crystal & symmetry & theory & cell volume V (Z = 1) [Å³] \\
\hline
CsSb(PO$_4$)$_2$ & #147 & hybrid DFT (HSE06) & 193.2 \\